- NaLi$_{5}$MgTe$_{4}$ (C2/c, #15), (221) surface, against: InP: band alignment (HSE06, as a correction to r2SCAN+rVV10) electron injection barrier from InP at the most stable face (HSE06) 2.47 eV, hole barrier height Φ$_{h}$ from InP (HSE06, most stable facet) -0.53 eV, HSE06 limiting barrier height for carriers from InP -0.53 eV